First-principles data

## AgTaCl6 in R-3
r2SCAN results
magnetic moment per formula unit: 0.00 μB

## HKSe in R3m, rhombohedral
HSE06+D3 results
magnetic moment per formula unit: 0.00 μB

## CoNiY2 in P4/mmm, tetragonal
PBEsol results
magnetic moment per formula unit: 0.43 μB

## SrZnVO4 in I4mm
BLYP results
remark: another spin order may be lower
magnetic moment per formula unit: 0.75 μB

## O9P2Pu2 in C222_1, orthorhombic
r2SCAN+U results
magnetic moment per formula unit: 8.00 μB

## Fe2O in Pn-3m
PBE results
magnetic moment per formula unit: 5.98 μB

## N2SrZr in R-3m, rhombohedral
PBE results
magnetic moment per formula unit: 0.00 μB

## YAlO in P4/nmm
PBE results
magnetic moment per formula unit: 0.00 μB